First-principles data

Q: What does r2SCAN, on the structure from HSEsol, of the electrons alone, at long wavelengths give for MgCd4Te5 (space group I-4m2)?
A: The r2SCAN refractive index is 2.611 and the r²SCAN-calculated refractive index anisotropy Δn is 0.020.